Simulation summary

According to r2SCAN meta-GGA, Ag$_8$MnSe$_6$ (Pmn2$_1$) has a cell volume (Z = 2) of 667.2 Å³ and a volume per atom of 22.24 Å³.
According to DFT (PBEsol), CoPt2Ni9 (P4/mmm) has a cell volume (Z = 1) of 134.9 Å³.
At the PET-OMat-S (machine-learned potential) level, Pt$_3$Te$_2$ (Cmcm) shows a cell volume (20 atoms) of 412.4 Å³ and a volume per atom of 20.62 Å³.
According to DFT (PBEsol), FeNiB$_2$ (Amm2) has a cell volume of 62.09 Å³ and a number of atoms in the cell of 8.
At the r2SCAN meta-GGA level, Sb$_2$OS$_2$ (C2/m) shows a cell volume (20 atoms) of 456.8 Å³ and a volume per atom of 22.84 Å³.
At the r²SCAN+U level, MgRhPuO$_6$ (P$\bar{3}$1c) shows a cell volume of 209.2 Å³ and a number of atoms in the cell of 18.
According to DFT (PBEsol), Zr5Tl (Cmmm) has a cell volume of 262.3 Å³ and a number of formula units Z of 2.
According to MACE-MPA-0 (machine-learned potential), MnFe$_3$PdNi$_3$ (Imm2) has a cell volume of 195.4 Å³ and a number of formula units Z of 2.
According to PET-MAD-S 1.6+D3(BJ) (machine-learned potential), HgCdSeTe (R3m) has a cell volume (hexagonal axes) of 380.2 Å³, a number of formula units Z of 3 and a volume per atom of 31.69 Å³.
According to rev-vdW-DF2, Be$_2$Mg$_3$Se$_5$ (R3m) has a cell volume (hexagonal axes, 30 atoms) of 677.3 Å³ and a volume per atom of 22.58 Å³.
At the rigid-ion Morse (force field) level, GeZrO$_4$ (Cmmm) shows a cell volume (Z = 2) of 132.7 Å³ and a volume per atom of 11.06 Å³.
According to rev-vdW-DF2, PaTe5 (Cmcm) has a cell volume (Z = 4) of 870.0 Å³.
According to r2SCAN meta-GGA, Zr$_5$GaCdIn (Ima2) has a cell volume of 690.4 Å³, a number of atoms in the cell of 32 and a volume per atom of 21.57 Å³.
At the r2SCAN meta-GGA level, BaAgSb (P6$_3$/mmc) shows a cell volume of 191.0 Å³ and a number of formula units Z of 2.
According to r²SCAN+rVV10, CsNaGe$_2$Cl$_6$ (C2/c) has a cell volume (40 atoms) of 1206 Å³.
At the r2SCAN meta-GGA level, Ta2CoAs (Amm2) shows a cell volume (8 atoms) of 121.5 Å³ and a volume per atom of 15.19 Å³.
At the DFT (PBEsol) level, zinc-blende SnGe shows a cell volume of 228.8 Å³, a number of formula units Z of 4 and a volume per atom of 28.60 Å³.
According to r2SCAN meta-GGA, AuO (P2$_1$/c) has a cell volume (Z = 4) of 118.0 Å³.
According to DFT-LDA, W (Im-3m) has a cell volume (2 atoms) of 30.82 Å³.
At the r2SCAN meta-GGA level, CuSiPS (R3m) shows a cell volume (hexagonal axes) of 211.9 Å³ and a number of atoms in the cell of 12.
According to HISS+SOC, TiPtGa (P63/mmc) has a cell volume (6 atoms) of 89.84 Å³.
According to r²SCAN+D4, Bi$_2$Cu$_3$Te$_3$I$_3$ (P31m) has a cell volume (Z = 1) of 352.4 Å³.
At the DFT (PBE) level, Rb$_2$AuInBr$_6$ (Fm$\bar{3}$m) shows a cell volume (Z = 4) of 1371 Å³ and a volume per atom of 34.27 Å³.
According to DFT (PBEsol), Hg$_2$Zn (P$\bar{3}$m1) has a cell volume of 61.30 Å³ and a number of formula units Z of 1.